First-principles data

Within HSE06 + spin-orbit coupling, electron transport in KCuZrSe3 (space group #63) is found to have a thermoelectric power (TEP) at 300 K with doping of 1e+18 per cubic centimetre of -599 μV/K, a thermoelectric power (TEP) at 300 K with doping of 1e+19 per cubic centimetre of -402 μV/K, a thermoelectric power (TEP) at 300 K with doping of 1e+20 per cubic centimetre of -212 μV/K and a thermoelectric power (TEP) at 300 K with doping of 1e+21 per cubic centimetre of -55 μV/K.
Within r2SCAN, the (101) face of NaNdO2 (space group #141) (outermost layer Na, subsurface O) is found to have an outward relaxation of surface Na atoms relative to the slab center of -0.11 Å.
Within r2SCAN, CaNb2F11 (space group #72) (remark: has imaginary modes; without LO-TO splitting) is found to have a highest phonon wavenumber at q = 0 (without LO–TO splitting) of 643 cm-1.
Within HSE06, K2SiO2S (space group P-1) is found to have a theoretical smallest valence-to-conduction band separation at the same k-point of 4.82 eV and a theoretical band gap including spin-orbit coupling of 4.78 eV.